First-principles data

At the DFT (r2SCAN) level, Ba10TiRu4O20 (Fmm2) shows a vibrational entropy S_vib at T = 50 K of 74 J/(mol K), a vibrational entropy S_vib at T = 100 K of 259 J/(mol K), a vibrational entropy S_vib at T = 200 K of 616 J/(mol K), a vibrational entropy S_vib at T = 298 K of 896 J/(mol K), a vibrational entropy S_vib at T = 600 K of 1456 J/(mol K) and a vibrational entropy S_vib at T = 1000 K of 1890 J/(mol K).

According to DFT (r2SCAN), ZrPt6Sn (P4/mmm) has an energy above the convex hull of 0.0 meV per atom, a crystal binding energy relative to isolated atoms of 6.14 eV per atom, a DOS at the Fermi level of 0.23 per eV per atom, a bare linear specific-heat coefficient γb of 4.24 mJ/(mol K²), a crystallographic density Dx of 17.57 g/cc and a ΔEf with SOC of -0.725 eV per atom.

At the DFT (r2SCAN) level, NiPtCu (Imm2) shows an energy above the convex hull of 54 meV per atom, a crystal binding energy relative to isolated atoms of 4.83 eV per atom, a DOS at the Fermi level of 0.73 per eV per atom, a bare linear specific-heat coefficient γb of 5.16 mJ/(mol K²), a crystallographic density Dx of 13.83 g/cc and a ΔEf with SOC of -0.076 eV per atom.

According to DFT (r2SCAN), Hf3Pd12Zn (P4/mmm) has an energy above the convex hull of 0.0 meV per atom, a crystal binding energy relative to isolated atoms of 5.13 eV per atom, a DOS at the Fermi level of 0.36 per eV per atom, a bare linear specific-heat coefficient γb of 13.6 mJ/(mol K²), a crystallographic density Dx of 12.57 g/cc and a ΔEf with SOC of -0.765 eV per atom.

At the r2SCAN+rVV10 level, Ba2YS3 (P-3m1) shows an energy above the convex hull of 35 meV per atom, a crystal binding energy relative to isolated atoms of 5.37 eV per atom, a DOS at the Fermi level of 0.27 per eV per atom, a bare linear specific-heat coefficient γb of 3.78 mJ/(mol K²) and a crystallographic density Dx of 4.60 g/cc.

At the PBEsol+DMFT level, WCo4Al3 (I4/mmm) shows a linear specific heat coefficient γ of 47.688 mJ/(mol K²).

According to r2SCAN+rVV10, Ca4Sb2Te (I-42d) has a vibrational entropy S_vib at T = 50 K of 34.3 J/(mol K), a vibrational entropy S_vib at T = 100 K of 103.6 J/(mol K), a vibrational entropy S_vib at T = 200 K of 205.8 J/(mol K), a vibrational entropy S_vib at T = 298 K of 271.6 J/(mol K), a vibrational entropy S_vib at T = 600 K of 391.3 J/(mol K) and a vibrational entropy S_vib at T = 1000 K of 480.2 J/(mol K).

According to DFT (r2SCAN), BeCdGe2P4 (I-4) has a mean coefficient of linear thermal expansion at T = 300 K of 5.352 ×10⁻⁶ K⁻¹, a mode-averaged Grüneisen parameter at T = 300 K of 0.743, a heat capacity at constant pressure (300 K) of 169.92 J/(mol K) and an absolute entropy at 298.15 K of 197.12 J/(mol K).

At the PBEsol+DMFT level, NbAu4 (I4/m) (-0.8% uniaxial strain along [001]) shows a linear specific heat coefficient γ of 15.825 mJ/(mol K²).

At the DFT (r2SCAN) level, Cu2MnAlSe4 (I-4) shows an energy above the convex hull of 8 meV per atom, a crystal binding energy relative to isolated atoms of 3.75 eV per atom, a DOS at the Fermi level of 0.40 per eV per atom, a bare linear specific-heat coefficient γb of 7.60 mJ/(mol K²) and a crystallographic density Dx of 4.95 g/cc.

As measured, GdAl (Pm-3m) has a density of 5.937 g/cm³ (cubic, X-ray density). At the DFT (r2SCAN) level, B2 GdAl shows an energy above the convex hull of 71 meV per atom, a crystal binding energy relative to isolated atoms of 4.21 eV per atom, a DOS at the Fermi level of 0.20 per eV per atom, a bare linear specific-heat coefficient γb of 0.94 mJ/(mol K²) and a crystallographic density Dx of 6.37 g/cc.

According to PBEsol+DMFT, the (110) surface of MoAl4 (I4/m) (9.3 Å film) has a linear specific heat coefficient γ of 9.060 mJ/(mol K²).

At the DFT (r2SCAN) level, LaSc2Pd2 (I4/mmm) shows an energy above the convex hull of 82 meV per atom, a crystal binding energy relative to isolated atoms of 4.69 eV per atom, a DOS at the Fermi level of 1.29 per eV per atom, a bare linear specific-heat coefficient γb of 15.15 mJ/(mol K²) and a crystallographic density Dx of 6.32 g/cc.

According to r2SCAN+rVV10, melt-quenched amorphous As–S (18 at.% As and 82 at.% S) (remark: a learned potential made the glass) has a S_vib at T = 300 K of 4.03 k_B per atom and a ZPVE of 40.7 meV per atom.

According to r2SCAN+rVV10, C2H13B11KNO (C2/m) has a heat capacity Cv at 50 K of 49 J/(mol K), a heat capacity Cv at 100 K of 84 J/(mol K), a heat capacity Cv at 200 K of 162 J/(mol K), a heat capacity Cv at 298 K of 267 J/(mol K), a heat capacity Cv at 600 K of 476 J/(mol K) and a heat capacity Cv at 1000 K of 589 J/(mol K).

According to r2SCAN+rVV10, lucabindiite (KAs4O6Cl) has a vibrational entropy S_vib at T = 50 K of 44 J/(mol K), a vibrational entropy S_vib at T = 100 K of 118 J/(mol K), a vibrational entropy S_vib at T = 200 K of 234 J/(mol K), a vibrational entropy S_vib at T = 298 K of 322 J/(mol K), a vibrational entropy S_vib at T = 600 K of 503 J/(mol K) and a vibrational entropy S_vib at T = 1000 K of 649 J/(mol K).

According to DFT (r2SCAN), RbNiMnS3 (P21/m) has an energy above the convex hull of 77 meV per atom, a crystal binding energy relative to isolated atoms of 3.82 eV per atom, a DOS at the Fermi level of 0.21 per eV per atom, a bare linear specific-heat coefficient γb of 3.00 mJ/(mol K²) and a crystallographic density Dx of 3.59 g/cc.

At the DFT (r2SCAN) level, Pd3Zn10 (Cm) shows an energy above the convex hull of 7 meV per atom, a crystal binding energy relative to isolated atoms of 2.42 eV per atom, a DOS at the Fermi level of 0.26 per eV per atom, a bare linear specific-heat coefficient γb of 8.1 mJ/(mol K²) and a crystallographic density Dx of 8.76 g/cc.

At the PBEsol+DMFT level, the (110) surface of Ti2FeCoSb2 (I-42d) (6.2 Å film) shows a linear specific heat coefficient γ of 53.610 mJ/(mol K²).

At the DFT (r2SCAN) level, Y6NiSe3S2 (C2/m) shows an energy above the convex hull of 0.0 meV per atom, a crystal binding energy relative to isolated atoms of 5.44 eV per atom, a DOS at the Fermi level of 0.29 per eV per atom, a bare linear specific-heat coefficient γb of 8.3 mJ/(mol K²) and a crystallographic density Dx of 5.37 g/cc.

According to PBEsol+DMFT, MnCo7 (P-6m2) has a linear specific heat coefficient γ of 86.00 mJ/(mol K²).

At the DFT (r2SCAN) level, Ag2Au2Zn7 (Imm2) shows an energy above the convex hull of 31 meV per atom, a crystal binding energy relative to isolated atoms of 2.19 eV per atom, a DOS at the Fermi level of 0.21 per eV per atom, a bare linear specific-heat coefficient γb of 5.5 mJ/(mol K²), a crystallographic density Dx of 10.29 g/cc and a ΔEf with SOC of -0.119 eV per atom.

According to PBEsol+DMFT, Ta2CoRu5 (I4/mmm) (at 6 GPa) has a linear specific heat coefficient γ of 26.320 mJ/(mol K²).

Experimentally, Co2C (Pnnm) has a standard entropy of 17.8 cal/(mol K) (orthorhombic, 298 K). According to DFT (r2SCAN), dicobalt carbide (Co2C) (Pnnm) has a vibrational entropy S_vib at T = 50 K of 2.1 J/(mol K), a vibrational entropy S_vib at T = 100 K of 12.6 J/(mol K), a vibrational entropy S_vib at T = 200 K of 37.5 J/(mol K), a vibrational entropy S_vib at T = 298 K of 58.5 J/(mol K), a vibrational entropy S_vib at T = 600 K of 103.8 J/(mol K) and a vibrational entropy S_vib at T = 1000 K of 140.1 J/(mol K).

At the DFT (r2SCAN) level, SrMg5P4 (P-3m1) shows a heat capacity Cv at 50 K of 41 J/(mol K), a heat capacity Cv at 100 K of 118 J/(mol K), a heat capacity Cv at 200 K of 198 J/(mol K), a heat capacity Cv at 298 K of 224 J/(mol K), a heat capacity Cv at 600 K of 243 J/(mol K) and a heat capacity Cv at 1000 K of 247 J/(mol K).

At the DFT (r2SCAN) level, SrSn8 (I4/mmm) shows an energy above the convex hull of 215 meV per atom, a crystal binding energy relative to isolated atoms of 3.08 eV per atom, a DOS at the Fermi level of 0.56 per eV per atom, a bare linear specific-heat coefficient γb of 11.88 mJ/(mol K²), a crystallographic density Dx of 6.67 g/cc and a ΔEf with SOC of 0.017 eV per atom.

At the DFT (r2SCAN) level, Yb2SnNbO6 (C2/m) shows an energy above the convex hull of 245 meV per atom, a crystal binding energy relative to isolated atoms of 5.82 eV per atom, a DOS at the Fermi level of 1.06 per eV per atom, a bare linear specific-heat coefficient γb of 25.0 mJ/(mol K²), a crystallographic density Dx of 7.60 g/cc and a ΔEf with SOC of -2.748 eV per atom.

According to DFT (r2SCAN), Ba2SrSbO6 (R-3) has an energy above the convex hull of 46 meV per atom, a crystal binding energy relative to isolated atoms of 5.02 eV per atom, a DOS at the Fermi level of 0.58 per eV per atom, a bare linear specific-heat coefficient γb of 13.8 mJ/(mol K²), a crystallographic density Dx of 5.89 g/cc and a ΔEf with SOC of -2.465 eV per atom.

According to r2SCAN+rVV10, vanadyl trifluoride (VOF3) (Pc) has a heat capacity Cv at 50 K of 19.0 J/(mol K), a heat capacity Cv at 100 K of 45.5 J/(mol K), a heat capacity Cv at 200 K of 77.0 J/(mol K), a heat capacity Cv at 298 K of 94.0 J/(mol K), a heat capacity Cv at 600 K of 114.0 J/(mol K) and a heat capacity Cv at 1000 K of 120.5 J/(mol K).

At the DFT (r2SCAN) level, potassium erbium bis(sulfate) (KEr(SO4)2) (P21/c) shows a heat capacity Cv at 50 K of 46 J/(mol K), a heat capacity Cv at 100 K of 101 J/(mol K), a heat capacity Cv at 200 K of 161 J/(mol K), a heat capacity Cv at 298 K of 198 J/(mol K), a heat capacity Cv at 600 K of 257 J/(mol K) and a heat capacity Cv at 1000 K of 282 J/(mol K).

According to r2SCAN+U, CeHg2In3Br6 (C2/m) has an energy above the convex hull of 63 meV per atom, a DOS at the Fermi level of 0.014 per eV per atom, a bare linear specific-heat coefficient γb of 0.4 mJ/(mol K²), a crystallographic density Dx of 5.15 g/cc and a density of states at the Fermi level with spin-orbit coupling of 0.013 per eV per atom.

According to PBEsol+DMFT, TaV3Ga4 (Cm) has a linear specific heat coefficient γ of 10.592 mJ/(mol K²).